Computed values

## C₆H₁₃Cl₂NO₂PtS (No. 2)
HSE results
calculated band gap Eg: 4.52 eV

## a-Al₃₀.₂Si₁₂.₉O₂₈.₄N₂₈.₄
r2SCAN+rVV10 results
remark: a learned potential made the glass
density ρ: 3.04 g/cm³

## Al1 Ge1 O5 Y1 (No. 55)
N12 results
remark: doubtful: it includes the strain energy of another functional's geometry
formation energy per atom: -2.79 eV/atom

## Co2 Mg1 Y5 (No. 71)
r²SCAN results
mean atomic volume: 26.3 Å³ per atom

## cadmium metastannate (No. 11)
HSE results
formation energy per atom: -1.38 eV/atom

## ordered WSe₀.₅Te₁.₅ (No. 10)
r²SCAN results
direction-averaged hole mass mh (harmonic mean): 1.396 m_0

## Ag3GaAl2 (P21/m)
r²SCAN results
CIELAB lightness L*: 88
redness (a*): 0.00
CIE b*: -2
metric chroma C*ab: 2

## AgZrF6 (P-1)
r²SCAN results
energy above the convex hull: 70 meV atom⁻¹
crystal binding energy relative to isolated atoms: 4.69 eV/atom
density ρ: 4.20 g/cm³

## Ir2 Mn1 W1 (No. 25), u: 6.6, j: 0.88, double counting: fixed, bands: r2scan, kelvin: 600
r2SCAN+DMFT at 600 K with U = 6.6 eV, J = 0.88 eV and a fixed double counting, paramagnetic results
DMFT gap in the paramagnetic phase: 0.0 eV
maximum persistent local moment μ_loc (one Cartesian component, paramagnetic DMFT): 2.26 μB
largest equal-time local moment along one axis in DMFT: 2.92 μB

## Br2 F8 Mn1 (No. 2)
r2SCAN+rVV10 results
hole effective mass along a direction 22° from [111]: 3.7 m_0
effective mass of holes at 9° to the c-axis: 14 m_0
hole effective mass along a direction 14° from [11̄0]: 34 m_0

## Ba4 Cu1 Zn1 (No. 123)
GGA-PBEsol results
formation energy per atom: -0.03 eV/atom

## C2 Mo1 Ti1 (No. 166)
r²SCAN results
11 component of the elastic stiffness tensor in Voigt notation: 600 GPa
12 component of the elastic stiffness tensor in Voigt notation: 156 GPa
13 component of the elastic stiffness tensor in Voigt notation: 175 GPa
33 component of the elastic stiffness tensor in Voigt notation: 577 GPa
44 component of the elastic stiffness tensor in Voigt notation: 230 GPa
14 component of the elastic stiffness tensor in Voigt notation: 35.9 GPa

## Ag1 O1 P1 Th1 (No. 129), hole carriers
r2SCAN + SOC results
remark: The undoped crystal's own electrons and holes change the coefficient by 10 μV/K or more up to 10¹⁸ per cm³ at 300 K, up to 10¹⁹ at 600 K and up to 10¹⁹ at 900 K, and the second set's often at heavier doping and lower temperature too. Those values hang on the gap, and on giving electrons and holes the same relaxation time. r2SCAN usually makes a gap too narrow. HSE06 gives these bands a gap of 0.30 eV
absolute Seebeck coefficient S(T = 600 K) at doping level N = 1e+18 cm⁻³: 4 uV/K
absolute Seebeck coefficient S(T = 600 K) at doping level N = 1e+19 cm⁻³: 155 uV/K
absolute Seebeck coefficient S(T = 600 K) at doping level N = 1e+20 cm⁻³: 121 uV/K

## Br6 Co1 Sn2 (No. 15)
r2SCAN+U+rVV10 results
energy above the convex hull: 68 meV atom⁻¹
density ρ: 4.37 g/cm³
heat of formation with spin-orbit effects included: -0.705 eV/atom

## Nd2Te5 (Cmcm)
r2SCAN+rVV10 results
shear modulus: 25.9 GPa
Young modulus: 66.0 GPa
Poisson's ratio σ: 0.27
density ρ: 7.08 g/cm³
B: 45.9 GPa
AU: 1.1

## K2U2SnTe6 (C2/m)
r2SCAN+rVV10 shifted to the HSE06 gap results
calculated E_onset − Eg: 0.02 eV
direct absorption edge (α = 10 μm⁻¹): 1.42 eV
optical absorption coefficient for vertical transitions at a wavelength of 589 nm: 14 per μm
photovoltaic efficiency limit of a 0.5 μm film from direct optical transitions: 32.1 %